First-principles data

Formula & Symmetry & Case & Theory & Remark & Result \\
\hline
Zn16GeSi16Sb31 & C2 & (310) surface & DFT (r2SCAN) & - & surface energy per unit area 0.68 J m-2 \\
orthorhombic Y2Si & Pnma, No. 62 & - & DFT (r2SCAN) & - & magnon bandwidth W 1090 meV \\
2H-MoSeS & P63mc & - & r2SCAN+rVV10 & - & highest phonon frequency ω_max 442 cm⁻¹; average phonon frequency 249 cm⁻¹; θD (from mean phonon frequency) 477 K; largest gap in the vibrational density of states (VDOS) 42 cm⁻¹; ZPE 46.3 meV per atom; specific isochoric heat capacity cv at T = 298 K 0.317 J g⁻¹ K⁻¹ \\
tetragonal La10Se19 & P4_2/n, No. 86 & As_Se, Wyckoff position 8g (0.07, 0.61, 0.75), chemical potential limit giving the lowest defect formation energy & r2SCAN+rVV10 with HSE06 band edges & further charges may be stable & defect formation enthalpy with the Fermi energy at midgap 0.15 eV \\